At the HSE06 level, Mg on Ti's site in rutile TiO2 (P42/mnm) (remark: sensitive to the host's soft mode) shows a metastable acceptor ionization energy (0/-) of 0.50 eV, a metastable (0/-) charge transition level below the CBM of 2.88 eV, a metastable (-/2-) charge transition level above the VBM of 0.29 eV and a metastable (-/2-) charge transition level below the CBM of 3.09 eV.
At the r2SCAN level, the (V_Zn–Cl_Se) defect complex in ZnSe shows a metastable acceptor ionization energy (0/-) of 0.19 eV.
According to r2SCAN, Mg on Hf's site next to a vacancy of O in monoclinic HfO2 (P21/c) has a metastable (+/0) charge transition level above the VBM of 0.07 eV.
According to r2SCAN, Y on Hf's site next to interstitial H in HfZrO4 (Pc) (an ordered alloy) has a metastable acceptor ionization energy (0/-) of 4.52 eV and a metastable (-/2-) charge transition level above the VBM of 1.87 eV.